First-principles data

PET-MAD (a learned potential that was trained on r2SCAN), at its own relaxed structure and not DFT's predicts that Al6BeO10 (#14) has a ΔE_f of -3.27 eV/atom. In the lab, Al6BeO10 (phase not stated) shows a formation enthalpy of -5619.1 kJ/mol (298 K).
rev-vdW-DF2 gives Sc2MgTe4 (#166) a ΔE_f of -1.09 eV/atom.
BEEF-vdW gives TaSr2LiO5 (#46) a ΔE_f of -2.80 eV/atom.
r2SCAN+rVV10 predicts that UAcSr2S6 (#14) has a ΔE_f of -2.15 eV/atom.
r2SCAN gives Pt2Zn4GaSi (P-6) a ΔE_f of -0.44 eV/atom.
PBEsol predicts that Zn2FeMnZr4 (#123) (1 + 1 superlattice) has a ΔE_f of -0.23 eV/atom.
r2SCAN gives CuTiZr4 (#123) a ΔE_f of -0.01 eV/atom.
r2SCAN+D4 gives CdSb2 (#164) a ΔE_f of 0.05 eV/atom.
r2SCAN gives GdRb3Br6 (#5) a ΔE_f of -2.05 eV/atom.
r2SCAN predicts that SnMg2SiP4 (#82) has a ΔE_f of -0.47 eV/atom.
r2SCAN gives AlCrCu2O4 (#12) a ΔE_f of -2.02 eV/atom.
r2SCAN+rVV10 predicts that Cu3BaTe3 (#176) has a ΔE_f of -0.58 eV/atom.
r2SCAN+U+rVV10 gives WTl3I2Br6 (#2) a ΔE_f of -0.61 eV/atom.
r2SCAN gives AlNiCo2Fe2 (#164) a ΔE_f of -0.30 eV/atom.
HSE06 predicts that Ta2Y2GeSi (#99) (remark: doubtful: it includes the strain energy of another functional's geometry) has a ΔE_f of -0.70 eV/atom.
r2SCAN+U gives scheelite-type BaWO4 (I41/a) a ΔE_f of -2.81 eV/atom. Experimentally, it has a formation enthalpy of -407.7 kcal/mol (298 K).